Computed values

## RbPdH2 (space group Cmcm)
DFT (r2SCAN) results
principal component of the electric field gradient at the rubidium site: 4.20 ×10²¹ V/m²
(Vxx − Vyy)/Vzz at the Rb site: 0.44
Rb quadrupolar coupling magnitude: 13.5 MHz
position of the highest-frequency peak in the rubidium NQR spectrum: 6.98 MHz
principal component of the electric field gradient at the palladium site: 16.9 ×10²¹ V/m²
(Vxx − Vyy)/Vzz at the Pd site: 0.77

## BaRhPuS3 (space group Cmcm)
DFT (r2SCAN) results
principal component of the electric field gradient at the barium site: -4.24 ×10²¹ V/m²
(Vxx − Vyy)/Vzz at the Ba site: 0.74
Ba quadrupolar coupling magnitude: 24.2 MHz
position of the highest-frequency peak in the barium NQR spectrum: 13.2 MHz
principal component of the electric field gradient at the rhodium site: -9.26 ×10²¹ V/m²
(Vxx − Vyy)/Vzz at the Rh site: 0.84